With PET-OMAD-S (machine-learned potential), we obtain for CsCl-type PbLi a cell volume V of 43.20 Å³ and a number of atoms in the cell of 2.
Calculations on Ba3Sc2Cr2As2O5 [I4/mmm] with PET-OMat-S (machine-learned potential) yield a cell volume V of 506.9 Å³ and a number of formula units Z of 2.
With r2SCAN+rVV10, we obtain for SrTeSe₃ [Pnma] a cell volume V (20 atoms) of 538.8 Å³.
Calculations on MgBa₂As₂ [Cmc2₁] with PET-OMat-S (machine-learned potential) yield a cell volume V of 669.0 Å³ and a number of atoms in the cell of 20.
With PBE, we obtain for Na2H(OH) [Pnma] a cell volume V (Z = 4) of 265.4 Å³ and a volume per atom of 13.27 Å³.
With PBEsol, we obtain for HgCd₃Se₄ [Pm3̄m] a cell volume V of 179.4 Å³ and a number of atoms in the cell of 8.
With PET-OMAD-S+D3(BJ) (machine-learned potential), we obtain for InGa₃N₄ [Pmc2₁] a cell volume V of 193.6 Å³ and a number of formula units Z of 2.
With r2SCAN, we obtain for Mg2Hg [Pnma] a cell volume V of 249.1 Å³, a number of formula units Z of 4 and a volume per atom of 20.76 Å³.
Calculations on LiPN₂ [I4̄2d] with r2SCAN yield a cell volume V of 148.3 Å³ and a number of atoms in the cell of 16.
Calculations on Al₂Ag₄La [I4/mmm] with r2SCAN yield a cell volume V (14 atoms) of 269.6 Å³.
With r2SCAN+D3(BJ)-ATM, we obtain for GaInCu₂Se₄ [I4̄2m] a cell volume V (16 atoms) of 365.5 Å³.
Calculations on Ga₃Mo₂V₄C₃ [C2/c] with r2SCAN yield a cell volume V (Z = 4) of 587.5 Å³.